Calculated properties

Calculations on tungsten pentoxide (W₂O₅) in P2/m, No. 10 with r2SCAN+U yield an elastic constant C44 of 58.9 GPa, an elastic constant C55 of 43.4 GPa, an elastic constant C66 of 60.1 GPa, an elastic constant C15 of 24.4 GPa, an elastic constant C25 of -3.6 GPa and an elastic constant C35 of -45.5 GPa. With r2SCAN with HSE06 band edges, we obtain for the Zn vacancy (V_Zn) in zinc platinum oxide ZnPt₃O₆ in Cmmm, No. 65 (host decomposition products as atomic reservoirs) (remark: further charges may be stable) a ΔH_f (E_F = E_VBM + E_g/2) of 1.15 eV. With r²SCAN, we obtain for Ba₃In₂(AsO₄)₄ in P2₁/c, No. 14 an energy above the ground-state hull of 0.0 meV per atom, an atomization energy per atom of 4.81 eV per atom and a calculated density of 5.29 g/cm^3. Calculations on V(BF4)2 in C2/m with r2SCAN+U+rVV10 yield a total magnetic moment per atom of 0.27 μ_B/atom. Calculations on InGaSSe in P6₃mc, No. 186 (sheared by +2.25% between the [11̄00] and [0001] axes) with r2SCAN+D3(BJ) yield a lowest optical-branch frequency at the BZ center (negative for an imaginary mode) of 17.14 cm-1. Calculations on the radium ytterbium tantalum oxide Ra₂YbTaO₆ in Fm3̄m, No. 225 with r²SCAN yield an n-type DOS effective mass of 6.4 mₑ, a conduction-band effective DOS at 300 K of 4.1e+20 cm⁻³, an energy separation to the next conduction band of the same spin of 2.93 eV, an E_CBM(opposite spin) − E_CBM of 2.88 eV, a m_h* of 2.6 mₑ and an effective hole mass for density of states calculations of 2.8 mₑ. Calculations on the lanthanum gallium telluride La₅Ga₂Te₂ in Cmce, No. 64 with r2SCAN+rVV10 yield a net spin magnetic moment including spin–orbit interaction of 3.01 μB per formula unit. With r2SCAN with HSE06 band edges, we obtain for Sm on Cd's site in Ag4CdSi2S7 in Cc (remark: 4f levels left out) a (-/+) thermodynamic transition level above the valence band edge of 2.10 eV and a (-/+) thermodynamic transition level below the conduction band edge of 0.28 eV. Calculations on Nb2SnO6 in C2/c with PBEsol yield a hole conductivity effective mass (directional harmonic mean) of 0.884 mₑ. Calculations on the In₂AsP(001)/Ru interface with r2SCAN with HSE06 band edges (remark: this method failed a lab check: a barrier's change between two contacts on one III–V crystal; this method failed a lab check: a barrier's change between two nitrides or other such compounds on Si or Ge) yield an electron barrier height of 0.01 eV and a hole barrier height of 0.74 eV. With PBEsol, we obtain for the Ba-Ag-Zn-Al compound Ba₂Ag₃ZnAl₄ in P4̄m2, No. 115 a density of states N(E) averaged over approximately E_F ± 0.4 eV of 0.605 states/eV per atom. Calculations on the Ti-Ni-Ga compound Ti₄Ni₂Ga₅ in P2/m, No. 10 with r²SCAN yield a 3d-projected electron count per Ti site in the occupied bands of 2.9, a band center ε_3d − E_F of occupied Ti states of -1.86 eV, a 3d-projected electron count per Ni site in the occupied bands of 8.8, a band center ε_3d − E_F of occupied Ni states of -2.49 eV, a 4s-projected electron count per Ga site in the occupied bands of 1.1 and a band center ε_4s − E_F of occupied Ga states of -6.77 eV.